Computed values

Cr₂Ni₆Rh in Fmmm, No. 69; r2SCAN; shear modulus 101 GPa; modulus of elasticity 256 GPa; Poisson coefficient 0.27; density ρ 9.04 g/cm^3; modulus of hydrostatic compression 186 GPa; universal anisotropy factor AU 0.99
VSnSb in Fddd; r2SCAN; shear modulus 73.8 GPa; modulus of elasticity 165 GPa; Poisson coefficient 0.12; density ρ 7.96 g/cm^3; modulus of hydrostatic compression 72.6 GPa; universal anisotropy factor AU 0.03
Ba₂Ni₅Si₄ in C2/m, No. 12; r2SCAN; shear modulus 27.4 GPa; modulus of elasticity 73.2 GPa; Poisson coefficient 0.33; density ρ 5.62 g/cm^3; modulus of hydrostatic compression 73.0 GPa; universal anisotropy factor AU 4.9
TaMn₂ in Fd-3m, No. 227; r2SCAN; shear modulus 102 GPa; modulus of elasticity 245 GPa; Poisson coefficient 0.20; density ρ 11.7 g/cm^3; modulus of hydrostatic compression 137 GPa; universal anisotropy factor AU 0.01
MgSnMoO6 in P42nm; r2SCAN; shear modulus 85.6 GPa; modulus of elasticity 220 GPa; Poisson coefficient 0.29; density ρ 5.45 g/cm^3; modulus of hydrostatic compression 171 GPa; universal anisotropy factor AU 1.6
Li₃NbO₄ in C2/m, No. 12; r2SCAN; shear modulus 42.8 GPa; modulus of elasticity 112 GPa; Poisson coefficient 0.31; density ρ 3.97 g/cm^3; modulus of hydrostatic compression 93.5 GPa; universal anisotropy factor AU 28
SrZnOSe in P6₃mc, No. 186; r2SCAN; shear modulus 30.8 GPa; modulus of elasticity 79.4 GPa; Poisson coefficient 0.29; density ρ 4.98 g/cm^3; modulus of hydrostatic compression 61.6 GPa; universal anisotropy factor AU 0.06
Co5Ir4 in Cmcm; r2SCAN; shear modulus 147 GPa; modulus of elasticity 374 GPa
Ni₂PdSi in Cmcm, No. 63; r2SCAN; shear modulus 67.6 GPa; modulus of elasticity 182 GPa; Poisson coefficient 0.35; density ρ 8.67 g/cm^3; modulus of hydrostatic compression 201 GPa; universal anisotropy factor AU 0.58
BaMn2Ti2O7 in Imm2; r²SCAN+U; shear modulus 39.5 GPa; modulus of elasticity 106 GPa; Poisson coefficient 0.33; density ρ 4.70 g/cm^3; modulus of hydrostatic compression 94.6 GPa; universal anisotropy factor AU 1.9
Pt2HfO6 in P-31m; r2SCAN; shear modulus 99.5 GPa; modulus of elasticity 261 GPa; Poisson coefficient 0.31; density ρ 10.8 g/cm^3; modulus of hydrostatic compression 218 GPa; universal anisotropy factor AU 1.2
MoSiP₃O₁₁ in R-3c, No. 167; r²SCAN+U; shear modulus 31.2 GPa; modulus of elasticity 76.4 GPa; Poisson coefficient 0.22; density ρ 3.14 g/cm^3; modulus of hydrostatic compression 43.7 GPa; universal anisotropy factor AU 0.54
MnAs₂Se₄ in C2/m, No. 12; r²SCAN+rVV10; shear modulus 13.1 GPa; modulus of elasticity 34.3 GPa; Poisson coefficient 0.31; density ρ 5.21 g/cm^3; modulus of hydrostatic compression 25.3 GPa; universal anisotropy factor AU 9.4
Mg₂Be₃(PO₄)₃(OH)·6H₂O in P6₃, No. 173; r2SCAN; shear modulus 39.2 GPa; modulus of elasticity 96.9 GPa; Poisson coefficient 0.23; density ρ 2.34 g/cm^3; modulus of hydrostatic compression 60.9 GPa; universal anisotropy factor AU 0.17
Zr₅CSb₃ in P6₃/mcm, No. 193; r2SCAN; shear modulus 67.2 GPa; modulus of elasticity 171 GPa; Poisson coefficient 0.27; density ρ 7.70 g/cm^3; modulus of hydrostatic compression 123 GPa; universal anisotropy factor AU 0.09
AgCuF₄ in I4/mcm, No. 140; r2SCAN; shear modulus 18.5 GPa; modulus of elasticity 50.5 GPa; Poisson coefficient 0.37; density ρ 5.40 g/cm^3; modulus of hydrostatic compression 62.8 GPa; universal anisotropy factor AU 0.48
V3SiC in Cmcm; r2SCAN; shear modulus 125 GPa; modulus of elasticity 317 GPa; Poisson coefficient 0.27; density ρ 5.59 g/cm^3; modulus of hydrostatic compression 228 GPa; universal anisotropy factor AU 0.68
MgTaOs₂ in Fm-3m, No. 225; r2SCAN; shear modulus 109 GPa; modulus of elasticity 284 GPa
K₇Ti₇SbTe₁₃ in P1, No. 1; r2SCAN; shear modulus 19 GPa; modulus of elasticity 49 GPa
Ni3Cu3Zn2 in Pmmm; r2SCAN; shear modulus 68.1 GPa; modulus of elasticity 181 GPa; Poisson coefficient 0.33; density ρ 9.09 g/cm^3; modulus of hydrostatic compression 174 GPa; universal anisotropy factor AU 2.2
AgCu₃Cr₄O₁₂ in Im-3, No. 204; r²SCAN+U; shear modulus 103 GPa; modulus of elasticity 269 GPa; Poisson coefficient 0.30; density ρ 6.13 g/cm^3; modulus of hydrostatic compression 226 GPa; universal anisotropy factor AU 0.03
BiFeO(AsO₄) in P-1, No. 2; r²SCAN+U; shear modulus 33.1 GPa; modulus of elasticity 85.5 GPa; Poisson coefficient 0.29; density ρ 6.43 g/cm^3; modulus of hydrostatic compression 64.9 GPa; universal anisotropy factor AU 1.7
HfZr₂N in Cmc2₁, No. 36; r2SCAN; shear modulus 78.4 GPa; modulus of elasticity 198 GPa; Poisson coefficient 0.26; density ρ 8.69 g/cm^3; modulus of hydrostatic compression 139 GPa; universal anisotropy factor AU 0.24
Pd₂PtZnAl₂ in Pmc2₁, No. 26; r2SCAN; shear modulus 39 GPa; modulus of elasticity 109 GPa